Simulation summary

Ba2In17 (space group R-3m, no. 166) was studied in r2SCAN, where its Ba-site Vzz equals 1.05 ×10²¹ V/m², its Ba quadrupolar asymmetry parameter ηQ equals 0.00, its abs(CQ) for Ba equals 6.00 MHz and its highest Ba NQR frequency equals 3.00 MHz.
Within r²SCAN+U, AcNpTiO6 (space group P312, no. 149) is found to have an Ac-site Vzz of -10.2 ×10²¹ V/m², an Ac quadrupolar asymmetry parameter ηQ of 0.00, a Ti-site Vzz of 0.20 ×10²¹ V/m², a Ti quadrupolar asymmetry parameter ηQ of 0.00, an abs(CQ) for Ti of 1.22 MHz and a highest Ti NQR frequency of 0.260 MHz.
ZnMnN (space group Cm) was studied in r2SCAN, where its Zn-site Vzz equals -10.1 ×10²¹ V/m², its Zn quadrupolar asymmetry parameter ηQ equals 0.09, its abs(CQ) for Zn equals 29.9 MHz, its highest Zn NQR frequency equals 8.96 MHz, its Mn-site Vzz equals -3.11 ×10²¹ V/m² and its Mn quadrupolar asymmetry parameter ηQ equals 0.35.
Ra2AcBiO6 (space group R-3, no. 148) was studied in r2SCAN, where its Ra-site Vzz equals 9.86 ×10²¹ V/m², its Ra quadrupolar asymmetry parameter ηQ equals 0.00, its Bi-site Vzz equals 0.34 ×10²¹ V/m², its Bi quadrupolar asymmetry parameter ηQ equals 0.00, its abs(CQ) for Bi equals 3.44 MHz and its highest Bi NQR frequency equals 0.574 MHz.
Within r2SCAN, Ca6Pd2O (space group P2_1/c, no. 14) is found to have an O-site Vzz of 1.38 ×10²¹ V/m², an O quadrupolar asymmetry parameter ηQ of 0.59, an abs(CQ) for O of 0.854 MHz and a highest O NQR frequency of 0.242 MHz.
ZrTi4Ni (space group P4/mmm, no. 123) was studied in r2SCAN, where its Zr-site Vzz equals -7.07 ×10²¹ V/m², its Zr quadrupolar asymmetry parameter ηQ equals 0.00, its abs(CQ) for Zr equals 30.1 MHz, its highest Zr NQR frequency equals 9.03 MHz, its Ni-site Vzz equals -2.78 ×10²¹ V/m² and its Ni quadrupolar asymmetry parameter ηQ equals 0.00.
Within r2SCAN, NaRhF5 (space group C2/c, no. 15) is found to have a Na-site Vzz of -0.41 ×10²¹ V/m², a Na quadrupolar asymmetry parameter ηQ of 0.64, an abs(CQ) for Na of 1.03 MHz, a highest Na NQR frequency of 0.548 MHz, a Rh-site Vzz of -10.4 ×10²¹ V/m² and a Rh quadrupolar asymmetry parameter ηQ of 0.65.
Within r²SCAN+rVV10, AgIBr4 (space group C2/c, no. 15) is found to have an Ag-site Vzz of -4.12 ×10²¹ V/m², an Ag quadrupolar asymmetry parameter ηQ of 0.25, an I-site Vzz of -155 ×10²¹ V/m², an I quadrupolar asymmetry parameter ηQ of 0.01, an abs(CQ) for I of 2575 MHz and a highest I NQR frequency of 772 MHz.
SrMgBi2 (space group P4/nmm, no. 129) was studied in r²SCAN+rVV10, where its Sr-site Vzz equals 0.25 ×10²¹ V/m², its Sr quadrupolar asymmetry parameter ηQ equals 0.00, its abs(CQ) for Sr equals 1.83 MHz, its highest Sr NQR frequency equals 0.306 MHz, its Mg-site Vzz equals 0.07 ×10²¹ V/m² and its Mg quadrupolar asymmetry parameter ηQ equals 0.00.
Within r²SCAN+rVV10, K2AgYbCl6 (space group R-3m, no. 166) is found to have a Cl-site Vzz of 6.25 ×10²¹ V/m², a Cl quadrupolar asymmetry parameter ηQ of 0.07, an abs(CQ) for Cl of 12.3 MHz and a highest Cl NQR frequency of 6.18 MHz.
Ni6AsP (space group Amm2, no. 38) was studied in r2SCAN, where its As-site Vzz equals -9.53 ×10²¹ V/m², its As quadrupolar asymmetry parameter ηQ equals 0.53, its abs(CQ) for As equals 71.7 MHz, its highest As NQR frequency equals 37.5 MHz, its P-site Vzz equals -2.47 ×10²¹ V/m² and its P quadrupolar asymmetry parameter ηQ equals 0.90.